crystal & symmetry & system & method & remark & result & experimental value \\
\hline
C₂H₁₀BGa & P2₁2₁2₁, No. 19 & - & r2SCAN+rVV10 & - & electrons per atom (filled shells, Ga 4s) 0.9; band centre from the valence band top (filled shells, Ga 4s) -4.61 eV; electrons per atom (filled shells, Ga 4p) 1.2; electrons per atom (filled shells, B 2p) 2.7; band centre from the valence band top (filled shells, B 2p) -1.84 eV; electrons per atom (filled shells, C 2p) 3.6 & - \\
SnHgNa₂Se₄(100) surface & I4̄, No. 82 & 16.8 Å thick & DFT (r2SCAN) & - & surface electron affinity 4.29 eV & - \\
weberite-type TaLa₃O₇ & Cmcm, No. 63 & - & RS-DDH & - & calculated band gap 5.58 eV & band gap 4.6 eV (orthorhombic weberite) \\
Zr2RhZn2In6 & P4/mmm & - & DFT (r2SCAN) & metallic, and in good metals electrons carry most of the heat & bulk over shear modulus 1.95; longitudinal sound speed 4.48 km/s; transverse sound speed 2.47 km/s; mean sound speed 2.75 km/s; Debye temperature 300 K; minimum lattice thermal conductivity 0.70 W/(m K) & - \\
TaTi₂Sc₇N₁₀(103) surface & P1̄, No. 2 & - & DFT (r2SCAN) & - & surface energy 1.44 J/m² & - \\
TaY₂LaO₇ & Cmcm, No. 63 & T/K = 600 & DFT (r2SCAN) & - & median free path (heat carriers) 11 nm; median speed (heat carriers) 3.1 km/s; median lifetime (heat carriers) 2.7 ps & - \\
C₆H₆N₂OS₂ & P2₁, No. 4 & - & hybrid DFT (HSE06) & - & calculated band gap 2.65 eV & - \\
Sn₃RhRu₂Mg₃ & P6̄2m, No. 189 & Mössbauer signal from 99Ru nuclei & DFT (r2SCAN) & - & isomer shift against Ru metal (Ru) -0.64 mm/s; quadrupole coupling (Ru) 0.41 mm/s; field gradient Vzz (Ru) 5.29 ×10²¹ V/m²; field gradient's asymmetry (Ru) 0.00 & - \\
amorphous Sn₀.₁As₀.₂₄Se₀.₆₆ & - & - & r2SCAN with HSE06's shift & a learned potential made the glass & refractive index at 1550 nm 2.805 & - \\
AuCu₂Ti₃ & P4mm, No. 99 & - & DFT (r2SCAN) & - & electrons per atom (filled shells, Ti 3d) 2.9; band centre from the Fermi level (filled shells, Ti 3d) -1.47 eV; electrons per atom (filled shells, Cu 3d) 9.7; band centre from the Fermi level (filled shells, Cu 3d) -3.30 eV; electrons per atom (filled shells, Au 5d) 9.6; band centre from the Fermi level (filled shells, Au 5d) -5.51 eV & - \\
Sn₈CoCa₄ & Pmm2, No. 25 & - & DFT (r2SCAN) & - & reflectance (450 nm) 53 %; reflectance (550 nm) 59 %; reflectance (633 nm) 64 %; reflectance (650 nm) 66 % & - \\
Ga₃Mg₆Si₂Ge & C2, No. 5 & biaxially strained by -0.8% in the (001) plane & DFT (r2SCAN) & - & density of states within about 0.4 eV of the Fermi level 0.178 states/eV per atom; energy relative to the unstrained cell 1.117 meV/atom; mean in-plane stress, positive in tension -1.209 GPa & - \\
BaCu & Cmcm & - & rev-vdW-DF2 & - & density 5.25 g/cm³; energy above competing phases 32 meV/atom; states at Fermi level 0.74 per eV per atom & - \\
monolayer SnS2 on Os(10-10) & - & - & r2SCAN+rVV10 & the sheet didn't stay whole & unrelaxed work of separation 6.873 J/m²; spacing 1.53 Å; work function of the contact 5.204 eV; change of vacuum level on adding the sheet 0.639 eV & - \\
ZnAgCaSi₂ & I4̄m2, No. 119 & +3% (001) biaxial strain, out-of-plane dimension fixed & HSEsol & without LO-TO splitting & highest zone-center phonon frequency 449 cm⁻¹ & - \\
Ca₅CAs₂ & P2₁2₁2₁, No. 19 & - & DFT (r2SCAN) & - & calculated least direct gap 0.26 eV & - \\